First-principles data

According to r2SCAN+rVV10 shifted to the HSE06 gap, C30H22F10N2O4 in P-1 has a n(589 nm) at 23° from the a axis of 1.47, a n at 589 nm along the indicatrix axis 37° from the crystallographic c axis of 1.87 and a n(589 nm) at 46° from the b axis of 2.00.
According to r2SCAN+rVV10, Ag(BF$_4$)$_2$ in C2/m has an energy above hull (E$_{hull}$) of 27 meV/atom, a cohesive energy per atom of 4.64 eV atom⁻¹ and a calculated density of 3.73 g/cc.
According to HSE06, the O$_{\mathrm{i}}$–H$_{\mathrm{i}}$ center in β-Ga$_2$O$_3$ has an E$_{bind}$ for H$_{\mathrm{i}}$[+] + O$_{\mathrm{i}}$[+] ⇌ (H$_{\mathrm{i}}$-O$_{\mathrm{i}}$)[2+] (positive = bound) of -0.24 eV, an E$_{bind}$ for H$_{\mathrm{i}}$[+] + O$_{\mathrm{i}}$[0] ⇌ (H$_{\mathrm{i}}$-O$_{\mathrm{i}}$)[+] (positive = bound) of 0.32 eV and an E$_{bind}$ for H$_{\mathrm{i}}$[+] + O$_{\mathrm{i}}$[2−] ⇌ (H$_{\mathrm{i}}$-O$_{\mathrm{i}}$)[−] (positive = bound) of 1.79 eV.
According to r²SCAN, LaCu$_5$Ga$_7$ in Imm2 has a g(E$_F$) of 0.25 per eV per atom.
At the GW (G₀W₀@r2SCAN) level, Pb$_4$Zr$_3$TiO$_{12}$ in Cm shows a QP weight at the VBM of 0.77, a Z factor at the conduction band edge of 0.81 and a theoretical band gap with SOC of 4.13 eV.
According to PBEsol, the Be$_{\mathrm{Cu}}$ defect in delafossite LaCuO$_2$ in R$\bar{3}$m (doped with 25% beryllium) (remark: doubtful: the moment doesn't fit the electron count, so bands are partly filled on this k-mesh) has a total spin moment m$_s$ of the cell of 0.762 Bohr magnetons and a largest local spin magnetic moment μ$_{spin}$ of 0.020 Bohr magnetons.
According to r²SCAN, Hf$_2$CuSi$_4$(001) surface in Cmcm (top layer Hf$_2$CuSi$_4$, then Hf$_2$CuSi$_4$) has a direction-averaged surface stress (tensile positive) of 1.4 N/m.
According to r2SCAN+rVV10, rhombohedral CsGeBr$_3$ in R3m has a phonon cut-off frequency ν$_{max}$ of 213 1/cm, a maximum longitudinal phonon frequency at the Gamma point of 210 1/cm, a mean vibrational frequency of 83 1/cm, a Debye characteristic temperature from the first moment of the phonon spectrum of 159 K, a largest phonon band gap of 8 1/cm and a zero-point energy (ZPE) of 15.4 meV/atom.
According to r2SCAN+rVV10, P63/mmc V2AlC(0001) on R-3m Sb(0001) has a work of separation of 2.05 J/m^2, a minimum interfacial distance of 2.54 Å and a CPD of 0.64 eV.
At the HSE06 + spin-orbit coupling level, electrons as charge carriers in PtSnS in Pca2$_1$ shows a maximum power factor divided by relaxation time at room temperature of 9.9 ×10¹⁰ W/(m K² s), a maximum power factor divided by relaxation time at 600 K of 32 ×10¹⁰ W/(m K² s) and a maximum power factor divided by relaxation time at 900 K of 60 ×10¹⁰ W/(m K² s).
At the r²SCAN level, TiNiCo$_5$ in P4/mmm (cell parameters taken from TiNiPt$_5$) (remark: doubtful) shows a frequency of the lowest Γ-point optical mode (negative values denote imaginary frequencies) of -512.7 1/cm.
At the r2SCAN+U level, RbPuF$_4$ in Pnma shows an average volume per atom of 16.3 Å3/atom.